{"formula": "SnPb5Si2", "sg": "I-4", "xc": "PET-OMAD-S (machine-learned potential)", "volume of the conventional unit cell [Å³]": 549.7, "number of atoms in the cell": 16}
{"formula": "GaAlAsSb", "sg": "Pmm2", "xc": "r2SCAN+D3(BJ)-ATM", "volume of the conventional unit cell (8 atoms) [Å³]": 203.9, "volume per atom [Å³]": 25.49}
{"formula": "ordered Sn0.5Ge0.5", "sg": "P6_3/mmc", "xc": "GGA-PBEsol", "volume of the conventional unit cell [Å³]": 93.25, "number of atoms in the cell": 4, "volume per atom [Å³]": 23.31}
{"formula": "Ga2NP", "sg": "Pmc2_1", "xc": "r2SCAN+D3(BJ)-ATM", "volume of the conventional unit cell (Z = 2) [Å³]": 122.0}
{"formula": "TaAs2", "sg": "C2/m", "xc": "LAK", "volume of the conventional unit cell [Å³]": 223.8, "number of formula units Z": 4}
{"formula": "HfZr2Al", "sg": "P4/mmm", "xc": "GGA-PBEsol", "volume of the conventional unit cell [Å³]": 80.32, "number of formula units Z": 1, "volume per atom [Å³]": 20.08}
{"formula": "Hf2Co7", "sg": "Fmmm", "xc": "r²SCAN", "volume of the conventional unit cell [Å³]": 462.6, "number of atoms in the cell": 36, "volume per atom [Å³]": 12.85}
{"formula": "Ca4V2O9", "sg": "P2_1/m", "xc": "r2SCAN+U", "volume of the conventional unit cell (Z = 2) [Å³]": 495.0}
{"formula": "LiTlMnCl6", "sg": "P312", "xc": "r2SCAN+U+rVV10", "volume of the conventional unit cell [Å³]": 200.3, "number of atoms in the cell": 9}
{"formula": "Zr4Co4AlGa", "sg": "C2/m", "xc": "GGA-PBEsol", "volume of the conventional unit cell (20 atoms) [Å³]": 308.7}
{"formula": "Sc2YInO6", "sg": "R3", "xc": "r²SCAN", "volume of the conventional unit cell (hexagonal axes, 30 atoms) [Å³]": 379.4}
{"formula": "ZnCdAl4O8", "sg": "F-43m", "xc": "GGA-PBE", "volume of the conventional unit cell (56 atoms) [Å³]": 579.5, "volume per atom [Å³]": 10.35}
{"formula": "Mg2ZrTiO6", "sg": "P4/mmm", "xc": "SevenNet-l3i5 (machine-learned potential)", "volume of the conventional unit cell (10 atoms) [Å³]": 127.0, "volume per atom [Å³]": 12.70}
{"formula": "KSe", "sg": "Immm", "xc": "BLYP", "volume of the conventional unit cell [Å³]": 313.8, "number of atoms in the cell": 8}
{"formula": "Zr2CdC", "sg": "P6_3/mmc", "xc": "BEEF-vdW", "volume of the conventional unit cell (8 atoms) [Å³]": 149.1, "volume per atom [Å³]": 18.64}
{"formula": "PbHgSSe", "sg": "Pmm2", "xc": "GGA-PBEsol", "volume of the conventional unit cell (Z = 1) [Å³]": 100.8}